Q: What does LDA give for intermetallic TiNi<sub>3</sub> in Pmmn (at p = 5 GPa) (remark: doubtful: the average over energy may be far from the value at the Fermi level itself, and can even change the other way)?
A: The density of states within about 0.2 eV of the Fermi level is 0.477 states/eV per atom.

Q: What does r2SCAN give for Sc<sub>2</sub>MoRu<sub>5</sub>B<sub>2</sub> (scandium molybdenum ruthenium boride) in P4/mbm?
A: The plasma frequency is 3.58 eV, the rms Fermi velocity is 3.32 ×10⁵ m/s, the resistivity times mean free path is 14.0 ×10⁻¹⁶ Ω m², the lowest plasma frequency is 2.58 eV, the highest plasma frequency is 5.01 eV and the resistivity times mean free path along best axis is 7.59 ×10⁻¹⁶ Ω m².